DFT results

Boltzmann equation in PET-MAD, on a structure that the potential relaxed and DFT didn't run on LiAgCdSnSe4 [I-4, tetragonal], temperature: 300 finished: relative coherence contribution to the lattice thermal conductivity at 300 K (BTE, machine-learned potential) = 5.47 %, τ_4ph⁻¹/τ_tot⁻¹ for heat-carrying phonons at T = 300 K (machine-learned potential, Boltzmann equation) = 28.7 %, mean free path above which phonons carry half of the heat at 300 K (Boltzmann transport, machine-learned potential) = 43.9 nm, aa component of the lattice thermal conductivity tensor at 300 K (phonon Boltzmann equation, ML interatomic potential) = 1.39 W m⁻¹ K⁻¹, b-axis lattice thermal conductivity at 300 K (machine-learned interatomic potential, phonon BTE) = 1.39 W m⁻¹ K⁻¹, lattice thermal conductivity along [001] at 300 K obtained by solving the BTE with MLIP force constants = 1.24 W m⁻¹ K⁻¹
Boltzmann equation in PET-MAD, on a structure that the potential relaxed and DFT didn't run on AgGa2Si2As5 [Imm2, orthorhombic], temperature: 300, grain: 50 finished: relative coherence contribution to the lattice thermal conductivity at 300 K (BTE, machine-learned potential) = 1.77 %, τ_4ph⁻¹/τ_tot⁻¹ for heat-carrying phonons at T = 300 K (machine-learned potential, Boltzmann equation) = 14.1 %, mean free path above which phonons carry half of the heat at 300 K (Boltzmann transport, machine-learned potential) = 65.5 nm, aa component of the lattice thermal conductivity tensor at 300 K (phonon Boltzmann equation, ML interatomic potential) = 7.53 W m⁻¹ K⁻¹, b-axis lattice thermal conductivity at 300 K (machine-learned interatomic potential, phonon BTE) = 5.07 W m⁻¹ K⁻¹, lattice thermal conductivity along [001] at 300 K obtained by solving the BTE with MLIP force constants = 5.93 W m⁻¹ K⁻¹
Boltzmann equation in PET-MAD, on a structure that the potential relaxed and DFT didn't run on Na2TaNbO4 [P-6m2], temperature: 300 finished: relative coherence contribution to the lattice thermal conductivity at 300 K (BTE, machine-learned potential) = 0.43 %, τ_4ph⁻¹/τ_tot⁻¹ for heat-carrying phonons at T = 300 K (machine-learned potential, Boltzmann equation) = 6.9 %, mean free path above which phonons carry half of the heat at 300 K (Boltzmann transport, machine-learned potential) = 56.9 nm, aa component of the lattice thermal conductivity tensor at 300 K (phonon Boltzmann equation, ML interatomic potential) = 45.20 W m⁻¹ K⁻¹, b-axis lattice thermal conductivity at 300 K (machine-learned interatomic potential, phonon BTE) = 45.20 W m⁻¹ K⁻¹, lattice thermal conductivity along [001] at 300 K obtained by solving the BTE with MLIP force constants = 5.90 W m⁻¹ K⁻¹
Boltzmann equation in PET-MAD, on a structure that the potential relaxed and DFT didn't run on LaCuO2 (lanthanum copper oxide) [P6_3/mmc, hexagonal], temperature: 300 finished: relative coherence contribution to the lattice thermal conductivity at 300 K (BTE, machine-learned potential) = 0.79 %, τ_4ph⁻¹/τ_tot⁻¹ for heat-carrying phonons at T = 300 K (machine-learned potential, Boltzmann equation) = 12.1 %, mean free path above which phonons carry half of the heat at 300 K (Boltzmann transport, machine-learned potential) = 116.1 nm, aa component of the lattice thermal conductivity tensor at 300 K (phonon Boltzmann equation, ML interatomic potential) = 12.25 W m⁻¹ K⁻¹, b-axis lattice thermal conductivity at 300 K (machine-learned interatomic potential, phonon BTE) = 12.25 W m⁻¹ K⁻¹, lattice thermal conductivity along [001] at 300 K obtained by solving the BTE with MLIP force constants = 16.30 W m⁻¹ K⁻¹
Boltzmann equation in PET-MAD, on a structure that the potential relaxed and DFT didn't run on TiGeO4 [Cmmm, orthorhombic], temperature: 300 finished: relative coherence contribution to the lattice thermal conductivity at 300 K (BTE, machine-learned potential) = 3.00 %, τ_4ph⁻¹/τ_tot⁻¹ for heat-carrying phonons at T = 300 K (machine-learned potential, Boltzmann equation) = 7.0 %, mean free path above which phonons carry half of the heat at 300 K (Boltzmann transport, machine-learned potential) = 20.1 nm, aa component of the lattice thermal conductivity tensor at 300 K (phonon Boltzmann equation, ML interatomic potential) = 15.31 W m⁻¹ K⁻¹, b-axis lattice thermal conductivity at 300 K (machine-learned interatomic potential, phonon BTE) = 12.56 W m⁻¹ K⁻¹, lattice thermal conductivity along [001] at 300 K obtained by solving the BTE with MLIP force constants = 25.18 W m⁻¹ K⁻¹
Boltzmann equation in PET-MAD, on a structure that the potential relaxed and DFT didn't run on lanthanum borate [Pnma, orthorhombic], temperature: 300 finished: relative coherence contribution to the lattice thermal conductivity at 300 K (BTE, machine-learned potential) = 9.73 %, τ_4ph⁻¹/τ_tot⁻¹ for heat-carrying phonons at T = 300 K (machine-learned potential, Boltzmann equation) = 5.6 %, mean free path above which phonons carry half of the heat at 300 K (Boltzmann transport, machine-learned potential) = 12.7 nm, aa component of the lattice thermal conductivity tensor at 300 K (phonon Boltzmann equation, ML interatomic potential) = 3.06 W m⁻¹ K⁻¹, b-axis lattice thermal conductivity at 300 K (machine-learned interatomic potential, phonon BTE) = 3.32 W m⁻¹ K⁻¹, lattice thermal conductivity along [001] at 300 K obtained by solving the BTE with MLIP force constants = 3.65 W m⁻¹ K⁻¹
Boltzmann equation in PET-MAD, on a structure that the potential relaxed and DFT didn't run on Rb3ScTe3 [C2/m], temperature: 300 finished: relative coherence contribution to the lattice thermal conductivity at 300 K (BTE, machine-learned potential) = 32.06 %, τ_4ph⁻¹/τ_tot⁻¹ for heat-carrying phonons at T = 300 K (machine-learned potential, Boltzmann equation) = 18.9 %, mean free path above which phonons carry half of the heat at 300 K (Boltzmann transport, machine-learned potential) = 8.6 nm, aa component of the lattice thermal conductivity tensor at 300 K (phonon Boltzmann equation, ML interatomic potential) = 0.27 W m⁻¹ K⁻¹, b-axis lattice thermal conductivity at 300 K (machine-learned interatomic potential, phonon BTE) = 0.30 W m⁻¹ K⁻¹, lattice thermal conductivity along [001] at 300 K obtained by solving the BTE with MLIP force constants = 0.32 W m⁻¹ K⁻¹